DFT results

We ran DFT (r2SCAN) on Hf4C3 (hafnium carbide) [R-3m, #166] and found that its unit cell volume (hexagonal axes, 21 atoms) is 298.6 Å³ and its volume per atom is 14.22 Å³.